NaAgF2 [P2_1/m], under uniaxial strain of +2% in the [100] direction / r2SCAN+D3(BJ) / lowest zone-center optical phonon frequency (negative if imaginary) 67.04 cm-1 / orientationally averaged electronic relative permittivity εr,∞ 2.864 / mean long-wavelength refractive index 1.692
La2PtTe [R-3m] / DFT-HSE06 / lowest zone-center optical phonon frequency (negative if imaginary) 67.57 cm-1
ZrPdNiSn [F-43m] / DFT-PBEsol / lowest zone-center optical phonon frequency (negative if imaginary) 83.51 cm-1
BaPtIn5 [P4/mmm] / DFT-HSE06 / lowest zone-center optical phonon frequency (negative if imaginary) 43.50 cm-1
Au2Ag3 [R-3m] / DFT-PBEsol / lowest zone-center optical phonon frequency (negative if imaginary) 33.79 cm-1
3R-NbS2 [R3m], +1% biaxial strain in the (0001) plane / GFN1-xTB (tight binding) (remark: doubtful: it relaxed to a cell whose proportions differ from the given one's by over 8%) / lowest zone-center optical phonon frequency (negative if imaginary) 148.8 cm-1
CsZn2BO3Cl2 [R32] / DFT-r2SCAN / lowest zone-center optical phonon frequency (negative if imaginary) 34.55 cm-1
BeZn3Te4 [P-43m], +1.5% biaxial strain in (111), no Poisson relaxation / DFT-PBEsol / lowest zone-center optical phonon frequency (negative if imaginary) 61.30 cm-1 / orientationally averaged electronic relative permittivity εr,∞ 8.659 / mean long-wavelength refractive index 2.943 / birefringence Δn (ne − no) -0.018
Ga3AlPAs3 [Amm2], +1.5% biaxial strain in (001), no Poisson relaxation / PET-OMAD-S+D3(BJ) (machine-learned potential) / lowest zone-center optical phonon frequency (negative if imaginary) 54.02 cm-1
cesium diuranate [C2/m], (001) in-plane biaxial strain of +2.25% / DFT-r2SCAN / lowest zone-center optical phonon frequency (negative if imaginary) 41.90 cm-1 / orientationally averaged electronic relative permittivity εr,∞ 3.700 / mean long-wavelength refractive index 1.924
TiPtS2Se2 [P-3m1], at a pressure of 3 GPa / r2SCAN+D3(BJ) / lowest zone-center optical phonon frequency (negative if imaginary) 45.68 cm-1
Y2CrN [R-3m], +1.5% biaxial strain in the (0001) plane / DFT-r2SCAN / lowest zone-center optical phonon frequency (negative if imaginary) 75.29 cm-1
carbon disulphide [Pa-3] / rev-vdW-DF2 (remark: doubtful: the result may have an error that comes from the set-up or the analysis) / lowest zone-center optical phonon frequency (negative if imaginary) -101.0 cm-1
Y3SeP2 [Immm] / DFT-r2SCAN / lowest zone-center optical phonon frequency (negative if imaginary) 109.9 cm-1
gamma-nickel(II) orthosilicate, +3% biaxial strain in (111), no Poisson relaxation / PET-OMat-S (machine-learned potential) / lowest zone-center optical phonon frequency (negative if imaginary) 135.5 cm-1
BaCaGe4S10 [P1] / SevenNet-l3i5 (machine-learned potential) / lowest zone-center optical phonon frequency (negative if imaginary) 44.17 cm-1
Cd3Hg3Se2Te4 [Cm], under uniaxial strain of -1.2% in the [010] direction / DFT-r2SCAN / lowest zone-center optical phonon frequency (negative if imaginary) 17.59 cm-1
BaSr2ZrAl2O9 [P-3m1], +1% biaxial strain in (0001), no Poisson relaxation / PET-OMat-S (machine-learned potential) / lowest zone-center optical phonon frequency (negative if imaginary) 92.28 cm-1
Sn2CGe [P6_3mc], -3.6% biaxial strain in (10-10), no Poisson relaxation / DFT-r2SCAN / lowest zone-center optical phonon frequency (negative if imaginary) 32.34 cm-1
KLaGeF6 [P3] / DFT-r2SCAN / lowest zone-center optical phonon frequency (negative if imaginary) 40.38 cm-1 / orientationally averaged electronic relative permittivity εr,∞ 2.526 / mean long-wavelength refractive index 1.589 / birefringence Δn (ne − no) 0.025
Mg2ScPd3 [P4/mmm] / MACE-MPA-0 (machine-learned potential) / lowest zone-center optical phonon frequency (negative if imaginary) 80.29 cm-1
Al3P2Sb [Cm] / DFT-r2SCAN / lowest zone-center optical phonon frequency (negative if imaginary) 62.07 cm-1
Sn3Ge11 [R3m] / PET-OMAD-S (machine-learned potential) (remark: metallic, and in good metals electrons carry most of the heat; the lattice part leaves out scattering by electrons, so may be too high) / lowest zone-center optical phonon frequency (negative if imaginary) 26.57 cm-1 / average κL at 300 K 11.11 W/(m·K) / κL (⊥ c, 300 K) 12.43 W/(m·K) / c-axis component of the lattice thermal conductivity tensor at 300 K 8.466 W/(m·K) / Tr(κL)/3 at 300 K with zero isotopic mass variance 11.76 W/(m·K)
FeNi4In5 [P4/mmm] / SevenNet-l3i5 (machine-learned potential) / lowest zone-center optical phonon frequency (negative if imaginary) 39.73 cm-1
NbRhAl5 [P4/mmm] / DFT-PBEsol / lowest zone-center optical phonon frequency (negative if imaginary) 146.5 cm-1
MgScPtCu [F-43m] / DFT-HSE06 / lowest zone-center optical phonon frequency (negative if imaginary) 87.14 cm-1
LaNiCuSi [P-6m2] / DFT-PBEsol / lowest zone-center optical phonon frequency (negative if imaginary) 58.73 cm-1 / phonon resistivity ρph perpendicular to c at T = 300 K 33.56 micro-ohm cm / electron-phonon coupling strength λ 0.734 / mean free path le of conduction electrons at 300 K 3.656 nm
Ti2AgAl3 [Cmmm], (010) in-plane biaxial strain of -0.75% / DFT-r2SCAN / lowest zone-center optical phonon frequency (negative if imaginary) 118.5 cm-1
Ca2Cu2PAs [P-6m2] / MACE-MPA-0 (machine-learned potential) / lowest zone-center optical phonon frequency (negative if imaginary) 83.88 cm-1
CuGa2AsS2 [I-4m2] / N12 / lowest zone-center optical phonon frequency (negative if imaginary) 75.03 cm-1
HfZrSnSe6 [P312], -0.5% biaxial strain in the (0001) plane / rVV10 / lowest zone-center optical phonon frequency (negative if imaginary) 34.22 cm-1
L12 Ni3Sn [Pm-3m], +1.6% uniaxial strain along [001] / HISS / lowest zone-center optical phonon frequency (negative if imaginary) 141.6 cm-1